monoclinic F6GeHg3Te2 (C2/m) was studied in HSE06, where its calculated smallest direct band-gap energy Eg,dir equals 3.36 eV, its bandgap calculated with spin–orbit coupling (SOC) equals 3.07 eV and its calculated lowest direct bandgap including spin-orbit interaction equals 3.28 eV.
Within r²SCAN+rVV10, monoclinic PoSe6Ti2 (C2/m) is found to have a Ti–Se nearest-neighbor distance of 2.52 angstrom and a Po–Se nearest-neighbor distance of 2.82 angstrom.
Within r2SCAN, orthorhombic Au3BaCa (Cmcm) is found to have an electric field gradient Vzz at Ba of -1.77 ×10²¹ V/m², a η of the EFG at Ba of 0.56, an unsigned quadrupole coupling constant (QCC) of Ba of 10.1 MHz, a highest Ba NQR frequency of 5.30 MHz, an electric field gradient Vzz at Ca of 0.78 ×10²¹ V/m² and a η of the EFG at Ca of 0.17.
Within r2SCAN, tetragonal CGa2Ti6 (P4/mmm) (remark: has imaginary modes) is found to have a largest imaginary phonon frequency of -21 1/cm and a max. phonon frequency of 694 1/cm.
monoclinic Nb2O2S6TiV (C2/m) was studied in r2SCAN, where its E_f equals -1.51 eV per atom.
Within HSE06+BSE, MgLa2GeO6 (R-3) (remark: doubtful) is found to have an electron–hole binding energy of the lowest direct excitonic state of 0.584 eV, an optical gap (lowest bright exciton) of 5.695 eV and a n_BSE(589 nm) of 2.128.
the TaAs(101) [I4_1md]/BAs(111)B [F-43m] interface, coincidence cell 3 was studied in r²SCAN+rVV10 with HSE06 band edges (remark: this method failed a lab check: a barrier's change between two metals on one substrate), where its n-type SBH equals 1.10 eV and its p-type SBH equals 0.650 eV.
triclinic AsO3Sr (P1) was studied in r2SCAN, where its B/G ratio equals 2.59, its speed of sound (longitudinal) equals 4.51 km s⁻¹, its sound velocity vT (shear mode) equals 2.27 km s⁻¹, its vm equals 2.55 km s⁻¹, its θ_Debye equals 297 K and its glass limit of κ_lat equals 0.77 W/m·K.
LuSbS (I4/mmm) (on the lattice of LuSbSe) was studied in mBEEF, where its DOS within ~0.2 eV of EF equals 0.057 states/eV per atom.
Within r2SCAN, orthorhombic AsCuMnS4 (Imma) (remark: metallic, and in good metals electrons carry most of the heat) is found to have a B/G ratio of 2.22, a speed of sound (longitudinal) of 5.53 km s⁻¹, a sound velocity vT (shear mode) of 2.94 km s⁻¹, a vm of 3.28 km s⁻¹, a θ_Debye of 372 K and a glass limit of κ_lat of 0.92 W/m·K.
Mn2TiS4 (C2/m) was studied in r2SCAN, where its mh* (30° from c*) equals 0.67 m_e, its hole effective mass along [010] equals 1.3 m_e and its hole effective mass along a direction 10° from [10−1] equals 4.8 m_e.
Be(0001) on SrF2(111) (fluorite structure) was studied in r²SCAN+rVV10 (remark: this method failed a lab check: a work of adhesion's change between two substrates), where its work of interfacial separation per unit area equals 0.48 J/m2, its adhesion energy Wad (capped at twice the metal's surface energy) equals 0.48 J/m2 and its θc equals 140 degrees.